With r2SCAN+rVV10, we obtain for BiHgN (space group #12) a volume of the conventional unit cell (12 atoms) of 372.0 Å³.

With DFT (r2SCAN), we obtain for In2NiY (space group #63) a volume of the conventional unit cell (16 atoms) of 329.5 Å³.

With DFT (r2SCAN), we obtain for Y3SiN4H (space group I4/mcm) a volume of the conventional unit cell (36 atoms) of 428.8 Å³.

With DFT-LDA, we obtain for InAlTe2 (space group Cc) a volume of the conventional unit cell of 457.1 Å³ and a number of atoms in the cell of 16.

Calculations on magnesium silicon arsenide (MgSiAs2) (space group #33) with r2SCAN+D4 yield a volume of the conventional unit cell (Z = 4) of 371.6 Å³.

Calculations on Pd6ScSi2 (space group #189) with r2SCAN+rVV10 yield a volume of the conventional unit cell (9 atoms) of 132.2 Å³.

With PET-OMat-S (machine-learned potential), we obtain for Ag7Sn3 (space group #12) a volume of the conventional unit cell of 399.1 Å³ and a number of formula units Z of 2.

Calculations on MgVO3 (space group Cmcm) with MACE-MPA-0 (machine-learned potential) yield a volume of the conventional unit cell of 292.1 Å³ and a number of atoms in the cell of 20.

With PET-OMAD-S (machine-learned potential), we obtain for CdCsNaS2 (space group #119) a volume of the conventional unit cell (10 atoms) of 269.8 Å³.

Calculations on Mo2Ir3Zn (space group P4/mmm) with DFT (r2SCAN) yield a volume of the conventional unit cell of 86.40 Å³ and a number of formula units Z of 1.

Calculations on Ac2CsLiO4 (space group #63) with DFT (r2SCAN) yield a volume of the conventional unit cell of 621.1 Å³ and a number of formula units Z of 4.

Calculations on C14 Cr2Ta with DFT (PBEsol) yield a volume of the conventional unit cell (Z = 4) of 161.5 Å³.

With DFT (r2SCAN), we obtain for Fe2Ge4Zr3 (space group #12) a volume of the conventional unit cell of 302.4 Å³ and a number of atoms in the cell of 18.

With OFR2, we obtain for Ge3Sn (space group #115) a volume of the conventional unit cell of 101.5 Å³, a number of formula units Z of 1 and a volume per atom of 25.37 Å³.

Calculations on CdMgSe4Zn2 (space group #121) with hybrid DFT (HSE06) yield a volume of the conventional unit cell (16 atoms) of 405.3 Å³.

Calculations on Al2AsCuSe2 (space group #119) with hybrid DFT (HSE06) yield a volume of the conventional unit cell (Z = 2) of 267.2 Å³.

Calculations on CoPdSi (space group #129) with r2SCAN+rVV10 yield a volume of the conventional unit cell (Z = 2) of 74.50 Å³.

With PET-OMat-S (machine-learned potential), we obtain for GaIn4N2Sb3 (space group #160) a volume of the conventional unit cell (hexagonal axes, 30 atoms) of 782.2 Å³.

With MACE-MPA-0 (machine-learned potential), we obtain for MgHgZn3Te5 (space group R3m) a volume of the conventional unit cell (hexagonal axes) of 965.3 Å³ and a number of formula units Z of 3.

With DFT-LDA, we obtain for Br2Cl2MgTl2 (space group #139) a volume of the conventional unit cell of 373.8 Å³, a number of formula units Z of 2 and a volume per atom of 26.70 Å³.

Calculations on ordered Hf0.75Zr0.25Co (space group #166) with DFT (r2SCAN) yield a volume of the conventional unit cell (hexagonal axes, 24 atoms) of 385.4 Å³ and a volume per atom of 16.06 Å³.

Calculations on AsBaMn (space group #129) with DFT (r2SCAN) yield a volume of the conventional unit cell (Z = 2) of 180.4 Å³ and a volume per atom of 30.06 Å³.

With SevenNet-l3i5 (machine-learned potential), we obtain for La2O2Sb (space group #139) a volume of the conventional unit cell of 231.6 Å³ and a number of atoms in the cell of 10.

Calculations on NiRhTi6 (space group #200) with r2SCAN+rVV10 yield a volume of the conventional unit cell of 120.8 Å³ and a number of atoms in the cell of 8.